DFT results

As1 Cu1 Li1 O4 (P4$_{2}$/m, #84) by r²SCAN+U => largest atom-resolved magnetic moment 0.70 μ_B, magnetization 0.13 T, energetic preference for ferromagnetism over the lowest-lying alternative ordering 1.1 meV per magnetic atom
Ir1 Ni2 Rh9 (P4/mmm, #123) by r2SCAN => zz component of the Ni electric-field-gradient tensor in its principal axis system -0.62 ×10²¹ V/m², (V$_{xx}$ − V$_{yy}$)/V$_{zz}$ at the Ni site 0.00, abs(C$_{Q}$) for Ni 2.44 MHz, highest Ni NQR frequency 1.22 MHz
Ag3 Ba1 Ga2 (C2/m, #12) by r2SCAN => absorptive part of the interband relative permittivity at 0.5 eV 81, absorptive part of the interband relative permittivity at 0.75 eV 55, absorptive part of the interband relative permittivity at 1 eV 44, absorptive part of the interband relative permittivity at 1.25 eV 31, absorptive part of the interband relative permittivity at 1.5 eV 23, absorptive part of the interband relative permittivity at 2 eV 12
C$_{12}$H$_{14}$Br$_{2}$CdN$_{2}$ (P2$_{1}$/c, #14) by HSE06 => computed band gap 4.25 eV
B1 Mn1 O3 (C2/c, #15) by HSE06 => computed E$_{g}$^dir 2.13 eV
In1 Ni4 Sb1 (Cmcm, #63) by r2SCAN => theoretical density 9.30 g/cm3, energy relative to competing phases 27 meV per atom, E$_{coh}$ per atom 4.07 eV per atom, total DOS at the Fermi energy 0.55 per eV per atom
Al4 Ga1 Sb5 (Imm2, #44), hole carriers by r²SCAN+SOC (remark: The undoped crystal's own electrons and holes change the coefficient by 10 μV/K or more up to 10¹⁸ per cm³ at 900 K, and the second set's often at heavier doping and lower temperature too. Those values hang on the gap, and on giving electrons and holes the same relaxation time. r2SCAN usually makes a gap too narrow. HSE06 gives these bands a gap of 1.38 eV) => 900 K Seebeck coefficient when doped to 1e+18 carriers per cubic centimeter 574 μV K⁻¹, 900 K Seebeck coefficient when doped to 1e+19 carriers per cubic centimeter 390 μV K⁻¹, 900 K Seebeck coefficient when doped to 1e+20 carriers per cubic centimeter 206 μV K⁻¹, 900 K Seebeck coefficient when doped to 1e+21 carriers per cubic centimeter 82 μV K⁻¹
Rb5SbO4Cl2 (Amm2) by r²SCAN+rVV10 shifted to the HSE06 gap => threshold energy for direct absorption of 1 per micrometer 4.96 eV, computed E$_{onset}$ − E$_{g}$ 0.38 eV, threshold energy for direct absorption of 10 per micrometer 5.39 eV, α at 589 nm (direct transitions only) 0.00 per μm, η$_{max}$ of an ideal 0.5 μm thick solar cell (direct transitions only) 0.0 %
RhSi (rhodium silicide) (P2$_{1}$/c, #14), (001) slab, top layer Rh, then Si by r2SCAN => surface energy γ 1.65 J/m^2
Ti5Co4Al (P4/mmm) by PBEsol => unit-cell parameter a 2.874 angstrom, lattice parameter c 16.13 angstrom, theoretical density 6.260 g/cm3, average distance from each atom to its closest neighbor 2.558 angstrom, minimum first-shell distance around Al 2.851 angstrom, longest Al bond length in the first coordination shell 2.874 angstrom
Ca2 Cr1 O4 (C2, #5) by r²SCAN+U => mean atomic volume 11.7 Å3/atom
As12 Fe4 Y1 (Im-3, #204) by r2SCAN => magnetic moment at the Y site -0.11 μ_B, magnetic moment at the Fe site 0.40 μ_B
C2 Ge3 (I-4m2, #119), neutral carbon vacancy defect (site 1 of 2), cell size N$_{atoms}$ = 50 by HSE06 => electronic density of states near the Fermi level (within about 0.4 eV) 0.110 states/eV per atom
Ga8 Mg1 (I4/mmm, #139) by PBEsol => formation energy -0.03 eV per atom
Ge1 Nb2 O6 (R3m, #160) by r2SCAN => 298 K rms displacement ⟨u_c²⟩^(1/2) of germanium atoms 0.076 angstrom, Ge RMS displacement ⊥ c at 298 K 0.112 angstrom, 298 K rms displacement ⟨u_c²⟩^(1/2) of niobium atoms 0.069 angstrom, Nb RMS displacement ⊥ c at 298 K 0.077 angstrom, 298 K rms displacement ⟨u_c²⟩^(1/2) of oxygen atoms 0.093 angstrom, O RMS displacement ⊥ c at 298 K 0.095 angstrom
HfSeTe (P-3m1) by optB88-vdW => lowest optical phonon frequency at Γ (imaginary shown as negative) 12.90 cm-1
Ba1 Cu2 O3 (Cmmm, #65) by r2SCAN => mean linear expansion coefficient α at 100 K 6.5 10⁻⁶/K, mean linear expansion coefficient α at 200 K 10.1 10⁻⁶/K, mean linear expansion coefficient α at 300 K 11.5 10⁻⁶/K, mean linear expansion coefficient α at 400 K 12.2 10⁻⁶/K, mean linear expansion coefficient α at 500 K 12.5 10⁻⁶/K, mean linear expansion coefficient α at 700 K 12.9 10⁻⁶/K
CuAs2Cl (R3m) by r²SCAN+rVV10 shifted to the HSE06 gap => n$_{o}$(589 nm) 4.62, real part of the refractive index for E ∥ c at 589 nm 3.54
F6 Mg2 Zn1 (Pnnm, #58), at 300 kelvin by r2SCAN => frequency at which the normalised accumulated lattice thermal conductivity reaches 50% 67 cm-1, frequency at which the normalised accumulated lattice thermal conductivity reaches 90% 219 cm-1
Ca1 Cs1 F1 H2 (P4/mmm, #123) by SOGGA => mean atomic volume 18.4 Å3/atom
As6 In7 Sb1 (P1, #1), sulfur dopant on an arsenic site (site 5 of 6), 1 out of 12 by r2SCAN (remark: doubtful) => substitution energy 0.01 eV
fergusonite lutetium niobate by an optimally tuned hybrid (PBE-based, with a spin-orbit correction) => computed difference between the minimum direct gap and the fundamental gap with the optimally tuned hybrid functional 0.09 eV
Hf1 O6 Pb2 Zr1 (P1, #1) by HSE06 (remark: without LO-TO splitting) => top zone-centre optical mode 787 cm-1
K2 Mo1 O6 P1 (Fmm2, #42) by r²SCAN+U shifted to the HSE06 gap => threshold energy for direct absorption of 1 per micrometer 3.08 eV, computed E$_{onset}$ − E$_{g}$ 0.08 eV, threshold energy for direct absorption of 10 per micrometer 3.14 eV, α at 589 nm (direct transitions only) 0.00 per μm, η$_{max}$ of an ideal 0.5 μm thick solar cell (direct transitions only) 1.7 %